First-principles data

[r2SCAN] Y2Ni2Sn in Immm: temperature coefficient of resistance (TCR) at 300 K = 0.35 % per K, resistivity ρ at T = 77 K = 6.9 μΩ-cm, ρ_wire (8 nm, 300 K, best of three axes) = 42 μΩ-cm, current-weighted MFP at 300 K = 4.7 nm, transport relaxation time τtr (Drude model, 300 K) = 9.9 fs, electronic thermal conductivity from the Wiedemann–Franz law at 300 K = 20 W/mK
[PBEsol with spin–orbit coupling] tetragonal SnP: temperature coefficient of resistance (TCR) at 300 K = 0.38 % per K, resistivity ρ at T = 77 K = 1.0 μΩ-cm, ρ_wire (8 nm, 300 K, best of three axes) = 17 μΩ-cm, current-weighted MFP at 300 K = 16 nm, transport relaxation time τtr (Drude model, 300 K) = 11 fs, electronic thermal conductivity from the Wiedemann–Franz law at 300 K = 95 W/mK
[r2SCAN] Sc2GeSe in R-3m: temperature coefficient of resistance (TCR) at 300 K = 0.38 % per K, resistivity ρ at T = 77 K = 2.7 μΩ-cm, ρ_wire (8 nm, 300 K, best of three axes) = 78 μΩ-cm, current-weighted MFP at 300 K = 20 nm, transport relaxation time τtr (Drude model, 300 K) = 32 fs, electronic thermal conductivity from the Wiedemann–Franz law at 300 K = 29 W/mK
[r2SCAN] Rh3Zn2Sn in P-3m1: temperature coefficient of resistance (TCR) at 300 K = 0.36 % per K, resistivity ρ at T = 77 K = 0.76 μΩ-cm, ρ_wire (8 nm, 300 K, best of three axes) = 22 μΩ-cm, current-weighted MFP at 300 K = 47 nm, transport relaxation time τtr (Drude model, 300 K) = 50 fs, electronic thermal conductivity from the Wiedemann–Franz law at 300 K = 160 W/mK
[r2SCAN] Mg5In2 in Ibam: temperature coefficient of resistance (TCR) at 300 K = 0.36 % per K, resistivity ρ at T = 77 K = 2.8 μΩ-cm, ρ_wire (8 nm, 300 K, best of three axes) = 31 μΩ-cm, current-weighted MFP at 300 K = 11 nm, transport relaxation time τtr (Drude model, 300 K) = 11 fs, electronic thermal conductivity from the Wiedemann–Franz law at 300 K = 47 W/mK
[r2SCAN] La2Ni4GeP3 in P-4m2: temperature coefficient of resistance (TCR) at 300 K = 0.36 % per K, resistivity ρ at T = 77 K = 8.0 μΩ-cm, ρ_wire (8 nm, 300 K, best of three axes) = 56 μΩ-cm, current-weighted MFP at 300 K = 4.2 nm, transport relaxation time τtr (Drude model, 300 K) = 7.6 fs, electronic thermal conductivity from the Wiedemann–Franz law at 300 K = 16 W/mK
[r2SCAN] Y3Mg3CuZn2 in P-62m: temperature coefficient of resistance (TCR) at 300 K = 0.35 % per K, resistivity ρ at T = 77 K = 8.1 μΩ-cm, ρ_wire (8 nm, 300 K, best of three axes) = 33 μΩ-cm, current-weighted MFP at 300 K = 4.0 nm, transport relaxation time τtr (Drude model, 300 K) = 8.3 fs, electronic thermal conductivity from the Wiedemann–Franz law at 300 K = 17 W/mK
[PBEsol] Zr2S in Pnnm: temperature coefficient of resistance (TCR) at 300 K = 0.37 % per K, resistivity ρ at T = 77 K = 16 μΩ-cm, ρ_wire (8 nm, 300 K, best of three axes) = 99 μΩ-cm, current-weighted MFP at 300 K = 2.7 nm, transport relaxation time τtr (Drude model, 300 K) = 11 fs, electronic thermal conductivity from the Wiedemann–Franz law at 300 K = 6.1 W/mK
[r2SCAN] PtSi in Cmcm: temperature coefficient of resistance (TCR) at 300 K = 0.38 % per K, resistivity ρ at T = 77 K = 4.4 μΩ-cm, ρ_wire (8 nm, 300 K, best of three axes) = 36 μΩ-cm, current-weighted MFP at 300 K = 9.3 nm, transport relaxation time τtr (Drude model, 300 K) = 10 fs, electronic thermal conductivity from the Wiedemann–Franz law at 300 K = 28 W/mK
[PBEsol with spin–orbit coupling] D019 Ni3Sn: temperature coefficient of resistance (TCR) at 300 K = 0.37 % per K, resistivity ρ at T = 77 K = 1.6 μΩ-cm, ρ_wire (8 nm, 300 K, best of three axes) = 13 μΩ-cm, current-weighted MFP at 300 K = 13 nm, transport relaxation time τtr (Drude model, 300 K) = 28 fs, electronic thermal conductivity from the Wiedemann–Franz law at 300 K = 66 W/mK
[r2SCAN] Sr2Pd6As3 in P-62m: temperature coefficient of resistance (TCR) at 300 K = 0.35 % per K, resistivity ρ at T = 77 K = 5.1 μΩ-cm, ρ_wire (8 nm, 300 K, best of three axes) = 42 μΩ-cm, current-weighted MFP at 300 K = 14 nm, transport relaxation time τtr (Drude model, 300 K) = 25 fs, electronic thermal conductivity from the Wiedemann–Franz law at 300 K = 27 W/mK
[r2SCAN] Zr6Bi2P in P-62m: temperature coefficient of resistance (TCR) at 300 K = 0.36 % per K, resistivity ρ at T = 77 K = 23 μΩ-cm, ρ_wire (8 nm, 300 K, best of three axes) = 110 μΩ-cm, current-weighted MFP at 300 K = 2.1 nm, transport relaxation time τtr (Drude model, 300 K) = 6.7 fs, electronic thermal conductivity from the Wiedemann–Franz law at 300 K = 5.3 W/mK
[r2SCAN] Tm2Au2Sn in P42/mnm: temperature coefficient of resistance (TCR) at 300 K = 0.34 % per K, resistivity ρ at T = 77 K = 8.8 μΩ-cm, ρ_wire (8 nm, 300 K, best of three axes) = 42 μΩ-cm, current-weighted MFP at 300 K = 9.7 nm, transport relaxation time τtr (Drude model, 300 K) = 11 fs, electronic thermal conductivity from the Wiedemann–Franz law at 300 K = 19 W/mK
[PBEsol] Rh2Ga9 in Pc: temperature coefficient of resistance (TCR) at 300 K = 0.35 % per K, resistivity ρ at T = 77 K = 13 μΩ-cm, ρ_wire (8 nm, 300 K, best of three axes) = 77 μΩ-cm, current-weighted MFP at 300 K = 4.3 nm, transport relaxation time τtr (Drude model, 300 K) = 7.4 fs, electronic thermal conductivity from the Wiedemann–Franz law at 300 K = 11 W/mK
[r2SCAN] Ni3PtSi4 in P21/m: temperature coefficient of resistance (TCR) at 300 K = 0.38 % per K, resistivity ρ at T = 77 K = 2.2 μΩ-cm, ρ_wire (8 nm, 300 K, best of three axes) = 22 μΩ-cm, current-weighted MFP at 300 K = 9.4 nm, transport relaxation time τtr (Drude model, 300 K) = 14 fs, electronic thermal conductivity from the Wiedemann–Franz law at 300 K = 44 W/mK
[r2SCAN] gamma-Rh2Zn11: temperature coefficient of resistance (TCR) at 300 K = 0.35 % per K, resistivity ρ at T = 77 K = 4.4 μΩ-cm, ρ_wire (8 nm, 300 K, best of three axes) = 48 μΩ-cm, current-weighted MFP at 300 K = 6.8 nm, transport relaxation time τtr (Drude model, 300 K) = 9.6 fs, electronic thermal conductivity from the Wiedemann–Franz law at 300 K = 31 W/mK